{"compound": "RuRhBaO₆", "space_group": "No. 149", "system": "at 600 K", "method": "r2SCAN", "phonon frequency below which 50% of the heat is carried [cm^-1]": 67, "phonon frequency below which 90% of the heat is carried [cm^-1]": 278}
{"compound": "NiLaSrO₄", "space_group": "No. 63", "system": "at 300 K", "method": "r2SCAN+U", "phonon frequency below which 50% of the heat is carried [cm^-1]": 74, "phonon frequency below which 90% of the heat is carried [cm^-1]": 494}
{"compound": "Ca₂TeO₅", "space_group": "No. 15", "system": "at 300 K", "method": "r2SCAN", "phonon frequency below which 50% of the heat is carried [cm^-1]": 77, "phonon frequency below which 90% of the heat is carried [cm^-1]": 245}
{"compound": "olivine-type Ca₂GeS₄", "system": "at 600 K", "method": "r2SCAN+rVV10", "phonon frequency below which 50% of the heat is carried [cm^-1]": 45, "phonon frequency below which 90% of the heat is carried [cm^-1]": 126}